First-principles data

L12 PdCu3 in Pm-3m by r2SCAN+rVV10 -> unit cell volume (4 atoms) 48.86 Å³, volume per atom 12.21 Å³
Fe5Ni in Cmmm by MEAM (force field) -> unit cell volume (Z = 2) 140.4 Å³
tantalum disulfide (TaS2) in Fmm2, No. 42 by vdW-DF-cx -> unit cell volume (12 atoms) 230.3 Å³, volume per atom 19.19 Å³
TiAlO3 in R3c, No. 161 by PBE -> unit cell volume (hexagonal axes) 292.2 Å³, number of atoms in the cell 30
Sr2Rh3Zn in R-3m, No. 166 by PET-OMat-S (machine-learned potential) -> unit cell volume (hexagonal axes) 354.9 Å³, number of atoms in the cell 18
1T-TiS2 in P-3m1 by rev-vdW-DF2 -> unit cell volume 56.12 Å³, number of formula units Z 1
Sc2Pt2Al3Ge in Cm by r2SCAN -> unit cell volume 273.1 Å³, number of atoms in the cell 16
NaAgTe in Pnma, No. 62 by r2SCAN+rVV10 -> unit cell volume (Z = 4) 296.0 Å³